OsSbSe in P2_1/c, wavelength: 620, thickness: 2500, diameter: 30, bias: 5, gap: HSE06, bands: semilocal
functional: AMSET (on r²SCAN's bands)
mobility of electrons in the photodiode: 18.5 cm²/(V s)
mobility of holes in the photodiode: 47.1 cm²/(V s)

wurtzite CdSe in P63mc
functional: AMSET (on HSE06's bands)
mobility of electrons in the photodiode: 427.0 cm²/(V s)
mobility of holes in the photodiode: 21.5 cm²/(V s)